Al55Li35.8Cu9.2 (Frank-Kasper-type icosahedral quasicrystal) by measurement -> Sommerfeld coefficient 0.382 ×10⁻⁴ k_B/K per atom
Fe30Co60Zr10 (amorphous) by measurement -> Sommerfeld coefficient 7.6 ×10⁻⁴ k_B/K per atom
Fe90Zr10 (amorphous, includes extra magnetic contribution) by measurement -> Sommerfeld coefficient 24.9 ×10⁻⁴ k_B/K per atom
Al63.5Cu24.5Fe12 (3/2 approximant) by measurement -> Sommerfeld coefficient 0.35 ×10⁻⁴ k_B/K per atom
Ca70Al30 (amorphous) by measurement -> Sommerfeld coefficient 2.02 ×10⁻⁴ k_B/K per atom
Al56.1Li33.7Cu10.2 (icosahedral quasicrystal) by measurement -> Sommerfeld coefficient 0.42 ×10⁻⁴ k_B/K per atom
Fe88Y12 (amorphous, total linear term, includes large magnetic excitation contribution) by measurement -> Sommerfeld coefficient 26 ×10⁻⁴ k_B/K per atom
Al68Cu17Ru15 (icosahedral quasicrystal, Mackay-type) by measurement -> Sommerfeld coefficient 0.28 ×10⁻⁴ k_B/K per atom
Al70.5Pd21Re8.5 (icosahedral quasicrystal) by measurement -> Sommerfeld coefficient 0.1 ×10⁻⁴ k_B/K per atom
Zr40Cu60 (amorphous) by measurement -> Sommerfeld coefficient 3.4 ×10⁻⁴ k_B/K per atom
(Mo0.4Ru0.6)80P20 (amorphous, metallic glass) by measurement -> Sommerfeld coefficient 4.3 ×10⁻⁴ k_B/K per atom
Al70.5Pd21Re6.5Mn2 (icosahedral quasicrystal, Mackay-type) by measurement -> Sommerfeld coefficient 0.46 ×10⁻⁴ k_B/K per atom